[DFT (r2SCAN)] VPd4Al in #123: energy above hull = 47 meV/atom, cohesive energy = 4.63 eV/atom, states at Fermi level = 0.62 per eV per atom, unenhanced Sommerfeld coefficient = 8.70 mJ/(mol K²), density = 9.62 g/cm³
[r2SCAN+rVV10] As18Ga6Ge14Se62 glass (remark: a learned potential made the glass): vibrational entropy at 300 K = 4.82 k_B per atom, zero-point energy = 27.7 meV/atom
[DFT (r2SCAN)] Sc2PtAlS in #129: energy above hull = 93 meV/atom, cohesive energy = 5.55 eV/atom, states at Fermi level = 0.54 per eV per atom, unenhanced Sommerfeld coefficient = 6.30 mJ/(mol K²), density = 6.36 g/cm³, formation energy with spin-orbit coupling = -1.493 eV/atom
[DFT (r2SCAN)] TaV2P in #63: energy above hull = 0.0 meV/atom, cohesive energy = 5.95 eV/atom, states at Fermi level = 0.49 per eV per atom, unenhanced Sommerfeld coefficient = 4.60 mJ/(mol K²), density = 9.39 g/cm³, formation energy with spin-orbit coupling = -0.774 eV/atom
[r2SCAN+rVV10] C8H10N4O2 in P21/c: isochoric heat capacity (50 K) = 38 J/(mol K), isochoric heat capacity (100 K) = 82 J/(mol K), isochoric heat capacity (200 K) = 156 J/(mol K), isochoric heat capacity (298 K) = 223 J/(mol K), isochoric heat capacity (600 K) = 370 J/(mol K), isochoric heat capacity (1000 K) = 463 J/(mol K)
[PBEsol+DMFT] CoNi5 in #187: electronic heat capacity coefficient γ = 112.98 mJ/(mol K²)
[r2SCAN+rVV10] Mg(H2SO4)2(HSO4)2 in P21/c: isochoric heat capacity (50 K) = 78 J/(mol K), isochoric heat capacity (100 K) = 157 J/(mol K), isochoric heat capacity (200 K) = 267 J/(mol K), isochoric heat capacity (298 K) = 351 J/(mol K), isochoric heat capacity (600 K) = 505 J/(mol K), isochoric heat capacity (1000 K) = 586 J/(mol K)
[r2SCAN+rVV10] Cs2S in #62: isochoric heat capacity (50 K) = 47.7 J/(mol K), isochoric heat capacity (100 K) = 64.5 J/(mol K), isochoric heat capacity (200 K) = 71.7 J/(mol K), isochoric heat capacity (298 K) = 73.5 J/(mol K), isochoric heat capacity (600 K) = 74.4 J/(mol K), isochoric heat capacity (1000 K) = 74.7 J/(mol K)
[DFT (r2SCAN)] Ni3Pt5 in Cmmm: energy above hull = 29 meV/atom, cohesive energy = 5.39 eV/atom, states at Fermi level = 1.18 per eV per atom, unenhanced Sommerfeld coefficient = 22.32 mJ/(mol K²), density = 17.38 g/cm³, formation energy with spin-orbit coupling = -0.088 eV/atom
[PBEsol+DMFT] YNi4As2(001) surface in #136, d_slab = 3.7 Å: electronic heat capacity coefficient γ = 26.642 mJ/(mol K²)
[DFT (r2SCAN)] Y2RhAl3 in #166: energy above hull = 24 meV/atom, cohesive energy = 4.83 eV/atom, states at Fermi level = 0.53 per eV per atom, unenhanced Sommerfeld coefficient = 7.50 mJ/(mol K²), density = 5.24 g/cm³
[PBEsol+DMFT] TaRhCoZn in F-43m, +3.6% biaxial strain in the (110) plane, other dimensions held: electronic heat capacity coefficient γ = 15.704 mJ/(mol K²)
[DFT (r2SCAN)] Ca5PuS6 in #12: energy above hull = 43 meV/atom, cohesive energy = 4.99 eV/atom, states at Fermi level = 0.39 per eV per atom, unenhanced Sommerfeld coefficient = 11.0 mJ/(mol K²), density = 3.79 g/cm³, formation energy with spin-orbit coupling = -2.356 eV/atom
[DFT (r2SCAN)] BaPt2Si in #62: energy above hull = 25 meV/atom, cohesive energy = 5.50 eV/atom, states at Fermi level = 0.27 per eV per atom, unenhanced Sommerfeld coefficient = 2.56 mJ/(mol K²), density = 10.19 g/cm³, formation energy with spin-orbit coupling = -0.942 eV/atom
[DFT (r2SCAN)] Mg2Au8Zn in #71: energy above hull = 31 meV/atom, cohesive energy = 3.25 eV/atom, states at Fermi level = 0.23 per eV per atom, unenhanced Sommerfeld coefficient = 6.1 mJ/(mol K²), density = 14.55 g/cm³, formation energy with spin-orbit coupling = -0.316 eV/atom
[DFT (r2SCAN)] Nb2CrMn in #225: energy above hull = 105 meV/atom, cohesive energy = 4.80 eV/atom, states at Fermi level = 0.44 per eV per atom, unenhanced Sommerfeld coefficient = 4.16 mJ/(mol K²), density = 8.36 g/cm³
[DFT (r2SCAN)] Hf4VIn3 in #123: energy above hull = 39 meV/atom, cohesive energy = 4.84 eV/atom, states at Fermi level = 0.75 per eV per atom, unenhanced Sommerfeld coefficient = 14.24 mJ/(mol K²), density = 11.07 g/cm³, formation energy with spin-orbit coupling = -0.176 eV/atom
[PBEsol+DMFT] TiMoC in R3m, (11-20) surface, 9.1 Å film: electronic heat capacity coefficient γ = 6.228 mJ/(mol K²)
[DFT (r2SCAN)] Sc2InSi2 in #127: energy above hull = 61 meV/atom, cohesive energy = 4.59 eV/atom, states at Fermi level = 0.32 per eV per atom, unenhanced Sommerfeld coefficient = 3.80 mJ/(mol K²), density = 4.64 g/cm³
[PBEsol+DMFT] NiCo3 in #221: electronic heat capacity coefficient γ = 79.96 mJ/(mol K²)
[PBEsol+DMFT] Ba2TmCu3O6(101) surface in #123, d_slab = 3.6 Å: electronic heat capacity coefficient γ = 64.01 mJ/(mol K²)
[DFT (r2SCAN)] Fe7Rh in #229: energy above hull = 7 meV/atom, cohesive energy = 4.84 eV/atom, states at Fermi level = 0.75 per eV per atom, unenhanced Sommerfeld coefficient = 14.16 mJ/(mol K²), density = 8.43 g/cm³
[DFT (r2SCAN)] Sc2PuS4 in Cmcm: energy above hull = 2 meV/atom, cohesive energy = 5.51 eV/atom, states at Fermi level = 0.43 per eV per atom, unenhanced Sommerfeld coefficient = 7.07 mJ/(mol K²), density = 5.28 g/cm³, formation energy with spin-orbit coupling = -2.190 eV/atom
[PBEsol+DMFT] Mn3B2 in #127, at 6 GPa: electronic heat capacity coefficient γ = 38.015 mJ/(mol K²)